{"compound": "Sr₅Ir₂Zn₅ intermetallic", "space_group": "C2/m, monoclinic", "system": "193Ir nuclear gamma resonance (NGR) spectrum", "method": "r2SCAN meta-GGA", "iridium isomer shift referenced to metallic iridium [mm/s]": 1.54}
{"compound": "NiRh4Zn5", "space_group": "P4/mmm", "method": "r2SCAN meta-GGA", "reflectance at a wavelength of 450 nm [%]": 50, "reflectance at a wavelength of 550 nm [%]": 52, "reflectance at a wavelength of 633 nm [%]": 52, "reflectance at a wavelength of 650 nm [%]": 53}
{"compound": "potassium iodide (KI₂)", "space_group": "C2/m, monoclinic", "method": "r²SCAN+rVV10", "electron effective mass for density of states calculations [m_e]": 4.0, "effective density of states in the conduction band at 300 K [cm⁻³]": 2e+20, "spacing of the two lowest CBs [eV]": 2.38, "hole mass [m_e]": 0.59, "effective hole mass for density of states calculations [m_e]": 2.8, "effective valence band density of states (300 K) [cm⁻³]": 1.1e+20}
{"compound": "ScCuOS", "space_group": "P4/nmm", "system": "(100) surface, 3.6 Å film", "method": "DFT (PBEsol)", "calculated direct band gap [eV]": 1.209}
{"compound": "RhSiTe", "space_group": "P2₁/c, monoclinic", "system": "(010) slab, Si-terminated, with Te beneath, from the bulk band edges", "method": "r2SCAN meta-GGA", "CBM depth below vacuum [eV]": 4.71}
{"compound": "La3Pt2NiZnSn2", "space_group": "Amm2", "system": "(110) surface, 7.8 Å film", "method": "DFT (PBEsol)", "surface energy σ [J/m^2]": 1.30}
{"compound": "CBrN", "space_group": "P4/nmm, tetragonal", "method": "r²SCAN+rVV10", "mean atomic volume [Å3/atom]": 22.0}
{"compound": "sodium platinum hydride (Na₂PtH₆)", "space_group": "Fm3̄m, cubic", "system": "H-site vacancy (V_H), assuming phase equilibrium with the bulk decomposition products", "method": "r²SCAN with HSE06 band edges", "formation energy (charge +1, Fermi level at VBM) [eV]": -1.35, "formation energy (charge 0, Fermi level at VBM) [eV]": 0.98, "formation energy (charge -1, Fermi level at VBM) [eV]": 4.84}
{"compound": "silver thallium sulfide (AgTlS)", "space_group": "P6̄m2, hexagonal", "method": "N12-SX", "calculated direct band gap [eV]": 0.792}
{"compound": "AgVS₂O₈", "space_group": "R3̄, rhombohedral", "method": "r²SCAN + SOC", "μ₀M_spin [T]": 0.16}
{"compound": "Y₁₂Cu₅Sn intermetallic", "space_group": "Immm, orthorhombic", "method": "r2SCAN meta-GGA", "Fermi-level DOS projected onto Y 4d orbitals (per eV per Y atom)": 0.81, "Fermi-level DOS projected onto Cu 3d orbitals (per eV per Cu atom)": 0.087, "Fermi-level DOS projected onto Sn 5s orbitals (per eV per Sn atom)": 0.027, "Fermi-level DOS projected onto Sn 5p orbitals (per eV per Sn atom)": 0.18}
{"compound": "SrAg3Mn4O12", "space_group": "Im-3", "method": "r²SCAN+U", "Ag-site Vzz [×10²¹ V/m²]": -7.53, "EFG asymmetry (Ag)": 0.40, "Sr-site Vzz [×10²¹ V/m²]": 0.00, "Mn-site Vzz [×10²¹ V/m²]": -0.70, "EFG asymmetry (Mn)": 0.00, "unsigned quadrupole coupling constant (QCC) of Mn [MHz]": 5.57}
{"compound": "cesium rubidium potassium iodide (Cs₃Rb₂KI₆)", "space_group": "C2/m, monoclinic", "method": "r²SCAN+rVV10", "⟨q_Bader⟩(Cs) [e]": 0.81, "⟨q_Bader⟩(Rb) [e]": 0.82, "⟨q_Bader⟩(K) [e]": 0.84, "⟨q_Bader⟩(I) [e]": -0.82}
{"compound": "Mg3Rh2ZnIn3", "space_group": "P-62m", "method": "r2SCAN meta-GGA", "Fermi-level DOS projected onto Rh 4d orbitals (per eV per Rh atom)": 0.60, "Fermi-level DOS projected onto Zn 3d orbitals (per eV per Zn atom)": 0.008, "Fermi-level DOS projected onto In 5s orbitals (per eV per In atom)": 0.089, "Fermi-level DOS projected onto In 5p orbitals (per eV per In atom)": 0.48}
{"compound": "Ba2BiCoO6", "space_group": "I4/mmm", "method": "r2SCAN meta-GGA", "mean atomic volume [Å3/atom]": 14.2}
{"compound": "SrLaY₂Fe intermetallic", "space_group": "P4/mmm, tetragonal", "method": "r²SCAN + SOC", "magnetocrystalline anisotropy constant [MJ/m³]": -0.17, "magnetocrystalline anisotropy energy [meV per magnetic atom]": -0.18}
{"compound": "NiOBr", "space_group": "P4/nmm, tetragonal", "method": "r²SCAN+U+rVV10", "mean atomic volume [Å3/atom]": 15.0}
{"compound": "YTaNi₂Sn₂ intermetallic", "space_group": "Pmn2₁, orthorhombic", "method": "r2SCAN meta-GGA", "mean atomic volume [Å3/atom]": 19.4}
{"compound": "lutetium copper oxide (LuCuO₂)", "space_group": "R3̄m, rhombohedral", "method": "r²SCAN+U, at the ground state's structure", "predicted Ce³⁺ 5d level position below the host CBM [eV]": 0.28}
{"compound": "yttrium scandium sulfide (Y₄ScS₄)", "space_group": "I4/m, tetragonal", "method": "r2SCAN meta-GGA", "average volume of yttrium atoms by Bader partitioning [Å3]": 18.4, "average volume of scandium atoms by Bader partitioning [Å3]": 17.8, "average volume of sulfur atoms by Bader partitioning [Å3]": 26.8}
{"compound": "manganese vanadium sulfide (MnVS₄)", "space_group": "C2/m, monoclinic", "method": "HSE06 hybrid DFT", "calculated VBM–CBM gap [eV]": 0.00}
{"compound": "Mg3Zn11O14", "space_group": "Cm", "method": "r²SCAN+rVV10", "mean atomic volume [Å3/atom]": 11.7}
{"compound": "SbGaTe3", "space_group": "P-1", "system": "neutral Te vacancy (site 1 of 3), 30-atom cell", "method": "B3PW91", "calculated widest band gap in the vicinity of the Fermi level [eV]": 1.196, "calculated ε(lowest unoccupied) − ε(highest occupied) [eV]": 1.196}
{"compound": "Zr₂AgGa₂ intermetallic", "space_group": "C2/m, monoclinic", "method": "r2SCAN meta-GGA", "4d orbital population per Zr atom (occupied states)": 3.0, "band center ε_4d − EF of occupied Zr states [eV]": -1.62, "4d orbital population per Ag atom (occupied states)": 9.6, "band center ε_4d − EF of occupied Ag states [eV]": -5.52, "4s orbital population per Ga atom (occupied states)": 1.1, "band center ε_4s − EF of occupied Ga states [eV]": -6.80}